Calculated properties

1. Ta₇Cr₆, (101̄1) thin film, ca. 8 Å thick, outermost chromium exchanged for tungsten: HSE06 density of states within about 0.2 eV of the Fermi level 0.734 states/eV per atom
2. TiMo2S2Se4 in P3m1, -3% uniaxial strain along [1-100]: LDA density of states within about 0.2 eV of the Fermi level 0.227 states/eV per atom
3. Pd₂AuIn₄ in C2/m, +1.5% shear, axes [010] and [001]: GGA-PBEsol density of states within about 0.2 eV of the Fermi level 0.402 states/eV per atom, energy relative to the unstrained cell 0.748 meV/atom, shear stress 0.541 GPa
4. In₄NSb₃ in Pmm2: HSE03+SOC density of states within about 0.2 eV of the Fermi level 0.074 states/eV per atom
5. Sc₆AlSn in P4/mmm, +4.5% shear, axes [001] and [100]: GGA-PBEsol density of states within about 0.2 eV of the Fermi level 1.632 states/eV per atom, energy relative to the unstrained cell 7.053 meV/atom, shear stress 2.322 GPa
6. Mo3CuAl2 in Pm, on the lattice of Ti3CuAl2: r²SCAN density of states within about 0.2 eV of the Fermi level 0.701 states/eV per atom, Drude plasma energy (mean over directions) 2.899 eV, resistivity times mean free path, ρλ (mean over directions) 17.04 10⁻¹⁶ Ω m²
7. Ti2GaN in R-3m, +1.5% shear strain between [1-100] and [0001]: GGA-PBEsol density of states within about 0.2 eV of the Fermi level 0.421 states/eV per atom, mean Fermi velocity 3.340 10⁵ m/s, energy relative to the unstrained cell 0.918 meV/atom, shear stress 1.568 GPa
8. V₂CuSi in P4/mmm: AM05 density of states within about 0.2 eV of the Fermi level 0.558 states/eV per atom